DFT results

crystal	symmetry	method	remark	result
SrCa$_{2}$Ir	No. 63	r²SCAN	-	unit cell volume (Z = 4) 498.5 Å³
Rh4CuNiAl6	C2/m	MACE-MPA-0 (machine-learned potential)	-	unit cell volume 318.5 Å³; number of formula units Z 2
BeZnSe2	P3m1	PET-MAD-S 1.6 (machine-learned potential)	-	unit cell volume (4 atoms) 79.84 Å³
Hg$_{3}$ZnTe$_{4}$	No. 6	GAM	-	unit cell volume 299.7 Å³; number of formula units Z 1
magnesium chlorite (Mg(ClO$_{2}$)$_{2}$)	No. 4	r2SCAN+rVV10	-	unit cell volume 198.0 Å³; number of formula units Z 2
Na$_{6}$Cu$_{3}$Ti$_{2}$GeO$_{12}$	No. 12	r2SCAN+U	-	unit cell volume 504.0 Å³; number of atoms in the cell 48
HfScPdAu$_{3}$	No. 44	r²SCAN	-	unit cell volume (24 atoms) 429.6 Å³; volume per atom 17.90 Å³
barium manganese fluoride (BaMnF$_{4}$)	No. 36	r2SCAN+U	-	unit cell volume 382.6 Å³; number of formula units Z 4
alpha-polonium	-	r²SCAN	-	unit cell volume 37.13 Å³; number of atoms in the cell 1
iodine pentafluoride (IF$_{5}$)	No. 36	HSE06+D3	doubtful: two programs disagree under rev-vdW-DF2	unit cell volume 407.5 Å³; number of atoms in the cell 24
Sc2ClF5	Cmmm	r2SCAN+rVV10	-	unit cell volume (32 atoms) 652.2 Å³; volume per atom 20.38 Å³
Sr$_{3}$IrO$_{6}$	No. 167	r²SCAN	-	unit cell volume (hexagonal axes, 60 atoms) 919.2 Å³
Ba2TiMnO6	P4/mmm	GGA-PBEsol	not the ground state	unit cell volume 122.0 Å³; number of atoms in the cell 10; volume per atom 12.20 Å³
YZn2Ga2	P4/nmm	r²SCAN	-	unit cell volume (Z = 2) 179.0 Å³
LaMgB$_{3}$O$_{7}$	No. 67	r²SCAN	-	unit cell volume 438.7 Å³; number of atoms in the cell 48; volume per atom 9.140 Å³
NaPtTl2F6	I4/mmm	GGA-PBEsol	-	unit cell volume 317.2 Å³; number of formula units Z 2
Zr$_{3}$C	No. 146	r²SCAN	-	unit cell volume (hexagonal axes) 1580 Å³; number of atoms in the cell 84; volume per atom 18.81 Å³
BaMg5Pt2	Immm	GGA-PBEsol	-	unit cell volume 368.5 Å³; number of atoms in the cell 16
Y$_{4}$NiPd$_{3}$As$_{4}$	No. 6	GGA-PBEsol	-	unit cell volume 218.3 Å³; number of formula units Z 1; volume per atom 18.19 Å³
Mg$_{2}$Ta$_{3}$In$_{3}$Bi$_{7}$	No. 129	r²SCAN	-	unit cell volume 869.4 Å³; number of formula units Z 2
LaTiGe$_{3}$	No. 194	r²SCAN	-	unit cell volume (Z = 2) 204.3 Å³
Al1 As3 B1 In1	Pm	r²SCAN	-	unit cell volume 255.4 Å³; number of formula units Z 2
Al2InGaAs2Sb2	Pmm2	PET-MAD-S 1.6 (machine-learned potential)	-	unit cell volume 218.3 Å³; number of formula units Z 1
La2Pd2ZnSn	Pc	GGA-PBEsol	-	unit cell volume (12 atoms) 273.6 Å³